Calculated properties

Crystal; Symmetry; System; Method; Result
CsCdScF6; Imma, orthorhombic; -; r²SCAN; electron band mass 0.63 m_e
Ca4SmO(BO3)3; Cm, monoclinic; -; r²SCAN; "elastic stiffness constant C11 172 GPa; elastic stiffness constant C12 68.4 GPa; elastic stiffness constant C13 85.5 GPa; elastic stiffness constant C22 175 GPa; elastic stiffness constant C23 70.5 GPa; elastic stiffness constant C33 167 GPa"
BSe; Fmm2, orthorhombic; -; r²SCAN+rVV10; "NN B–B separation 1.71 Å; minimum boron–selenium bond distance d_min 2.09 Å"
Ti3Al2O; P4_132, cubic; -; r²SCAN; "magnitude of C_Q(Al) 4.66 MHz; max. NQR freq. (Al) 1.40 MHz; electric field gradient (EFG) V_zz at oxygen nuclei 0.61 ×10²¹ V/m²; EFG asymmetry parameter η at the O site 0.00; magnitude of C_Q(O) 0.381 MHz; max. NQR freq. (O) 0.114 MHz"
Mg3Au4Al2; C2/m, monoclinic; -; r²SCAN; "colour parameter L* 85; a* 2; CIE b* 0.00; CIE 1976 a,b chroma 2"
NaCuHgSnS4; I-4, tetragonal; same cell size and shape as AgCuHgSnS4; r²SCAN; softest optical mode frequency at q = 0 (negative if unstable) 35.42 cm^-1
ordered Zn2Ga0.5Al2.5; C2/m, monoclinic; -; r²SCAN; "colour parameter L* 97; a* 0.00; CIE b* 0.00; CIE 1976 a,b chroma 0.00"
BiNbSe2; R-3m; -; r²SCAN; "shear modulus of elasticity 17.1 GPa; Young's modulus 47.2 GPa; Poisson's ratio σ 0.38; ρ 7.75 g/cm³; bulk modulus under hydrostatic loading 65.8 GPa; universal anisotropy 14"
CaLa2B10O19; C2, monoclinic; (001) face, outermost layer a half-occupied layer of O, subsurface O and LaBO2, from the bulk band edges; HSE; surface ionization potential 7.71 eV
KPbP; P6_3mc, hexagonal; -; r²SCAN+rVV10; "m_e* in the ab plane 0.15 m_e; m_e* along c 0.32 m_e"
Sr2FeCrAsO3; P4/nmm, tetragonal; -; r²SCAN; largest sphere-integrated spin magnetic moment 2.87 Bohr magnetons
BaZnS2O8; P-3, trigonal; -; GGA-PBEsol; "unit-cell parameter a 4.945 Å; unit-cell parameter c 7.484 Å; ρ 4.137 g/cm³; mean nearest-neighbor separation 1.652 Å"